First-principles data

Compound; Space group; Case; Functional; Result
Co2 Fe1 Rh1; I-4m2, #119; -; DFT-HSE06; "density of electronic states g(E) within roughly 0.2 eV on either side of the Fermi level 0.348 states/eV per atom; spin polarization near EF -41.09 %; largest on-site spin moment 3.406 μ_B"
Se6 Sn1 Ti2; P-31m, #162; shear strain of +2.4% between the [11-20] and [1-100] directions; rev-vdW-DF2; "density of electronic states g(E) within roughly 0.2 eV on either side of the Fermi level 0.398 states/eV per atom; strain energy 1.010 meV atom⁻¹; σ_shear 0.600 GPa"